formula  symmetry  theory  S_vib(50 K) [J/(mol K)]  S_vib(100 K) [J/(mol K)]  S_vib(200 K) [J/(mol K)]  S_vib(298 K) [J/(mol K)]  S_vib(600 K) [J/(mol K)]  S_vib(1000 K) [J/(mol K)]
Y2SnTe4  C2/m  r²SCAN+rVV10  60.9  145.6  254.8  322.0  443.1  532.0
Rb2In3  I4/mmm  r²SCAN  76.5  146.0  227.0  275.5  362.0  426.0
Mg4P6N12Se  I-43m  r²SCAN  9  51  166  278  568  830
Ir2SrO6  P-31m  r²SCAN  18.0  54.0  124.2  185.4  319.5  429.3
CuK2P  Cmcm  r²SCAN+rVV10  20.8  59.2  115.6  152.4  220.0  270.8
ZnGeTeO6  P312  r²SCAN  8.1  35.1  95.4  151.2  280.8  388.8
Ti5Sc3N8  R-3m  r²SCAN  3  32  133  235  470  664
SrLiBO3  P21/c  r²SCAN  6.0  25.2  68.4  104.4  186.6  256.2
ZrSiTe  P4/nmm  r²SCAN+rVV10  7.5  27.6  65.1  91.5  141.6  179.4
C6H8MnO4  C2/c  r²SCAN+rVV10  21  63  144  211  382  555
RuSi2  Cmce  r²SCAN  1.5  9.9  35.7  58.5  105.9  142.8
PdBaF4  I4/mcm  r²SCAN  23.4  63.6  131.4  181.2  278.4  353.4